Calculated properties

Crystal, Space group, System, Theory, Result
LiAg2Ge, #225, -, r²SCAN, resistivity at 300 K 13 μΩ cm
MgSnTe2, #156, temp. 300 K, r2SCAN+rVV10, frequency below which heat is carried (50%) 31 cm-1; frequency below which heat is carried (90%) 63 cm-1
N3Cl (chlorine azide), #36, -, HSE06+D3, volume 19 Å³ per atom
Sr2CuZn, R3m, "+3.6% uniaxial strain along [11-20], other dimensions held", r²SCAN, lowest optical phonon at the zone centre (negative if imaginary) 62.04 cm⁻¹